DFT results

We ran DFT (PBEsol) on Ti₂Al₃Ag₃ (space group No. 6) (remark: doubtful: the cell and its end members may not have kept one structure) and found that its mixing enthalpy with respect to P63/mmc TiAg₃ and P63/mmc TiAl₃ is -86.31 meV/atom.